Computed values

Ni$_2$PBr in P3m1 by GGA-PBEsol -> volume of the conventional unit cell (4 atoms) 68.42 Å³
Ca$_2$Cu$_4$SeS$_3$ in Cm by GGA-PBEsol -> volume of the conventional unit cell 342.0 Å³, number of formula units Z 2
Sc$_2$O$_2$Se in P$\bar{3}$m1 by r²SCAN -> unit cell volume (Z = 1) 71.60 Å³, volume per atom 14.32 Å³
CaRh in Pm$\bar{3}$m by r²SCAN -> conventional cell volume 38.94 Å³, number of atoms in the cell 2
MgIrAgIn in F$\bar{4}$3m by r²SCAN -> unit cell volume (16 atoms) 272.4 Å³
Ti$_2$Fe$_4$SnC in P4/mmm by DFT-LDA -> unit cell volume 88.87 Å³, number of formula units Z 1
K$_2$PdF$_4$ (potassium tetrafluoropalladate(II)) in I4/mmm by GGA-PBE -> cell volume V 250.3 Å³, number of atoms in the cell 14, volume per atom 17.88 Å³
CoPdGe in P4/nmm by PET-OMat-S (machine-learned potential) -> unit cell volume (6 atoms) 83.14 Å³
TiTa5C5 in C2/m by r²SCAN -> cell volume (Z = 2) 258.1 Å³
Co4InSn4Pb3 in Amm2 by r2SCAN+rVV10 -> unit cell volume 449.4 Å³, number of formula units Z 2
Nb$_4$Co$_8$Ga$_3$Si in Pm$\bar{3}$m by r²SCAN -> volume of the conventional unit cell 206.2 Å³, number of atoms in the cell 16
Na$_2$CaPaS$_4$ in P2/m by r²SCAN -> cell volume 188.7 Å³, number of formula units Z 1